Computed values

Mn3FeNi4 intermetallic (I4/mmm) was studied in DFT (PBEsol), where its cell volume (Z = 2) equals 186.1 Å³ and its volume per atom equals 11.63 Å³.

rubidium telluride (Rb2Te5) (C2/m) was studied in PET-MAD-S 1.6 (machine-learned potential), where its volume of the conventional unit cell (Z = 2) equals 559.5 Å³.

Y3IrAl3SnSi (P-6) was studied in DFT (r2SCAN), where its unit cell volume equals 184.6 Å³ and its number of atoms in the cell equals 9.

Within PET-OMAD-S (machine-learned potential), Cu2AuIn2 intermetallic (P3m1) is found to have a unit cell volume of 87.58 Å³ and a number of formula units Z of 1.

B2 FeRh was studied in DFT (r2SCAN), where its unit cell volume equals 26.76 Å³ and its number of atoms in the cell equals 2.

Within DFT (LDA), BP (R-3m) is found to have a volume of the unit cell (hexagonal axes, 12 atoms) of 136.6 Å³.

Sr2Zn2GeSn (P-6m2) was studied in r2SCAN+rVV10, where its cell volume equals 155.9 Å³ and its number of formula units Z equals 1.

Mn2BrCl3 (P21) was studied in r2SCAN+U, where its unit cell volume (12 atoms) equals 286.3 Å³.

MgSiPAs (Cc) was studied in rMS-RPBEl, where its cell volume equals 361.1 Å³, its number of atoms in the cell equals 16 and its volume per atom equals 22.57 Å³.

Within AM05, Ta3Zr3GaBi2 intermetallic (P-62m) (remark: doubtful: the cell's symmetry or starting geometry may have kept it from a lower structure) is found to have a conventional cell volume (9 atoms) of 183.9 Å³.

Within DFT (PBEsol), UAsSe (P4/nmm) is found to have a volume of the unit cell of 125.1 Å³ and a number of formula units Z of 2.

tantalum niobium carbide (TaNbC2) (P4/mmm) was studied in DFT (PBE), where its unit cell volume equals 44.58 Å³ and its number of formula units Z equals 1.